When TlCdHfF7 (Cmcm) is calculated with r²SCAN, the density is 6.53 g/cm³, the formation energy with respect to competing phases is -1 meV atom⁻¹ and the cohesion energy is 4.78 eV atom⁻¹.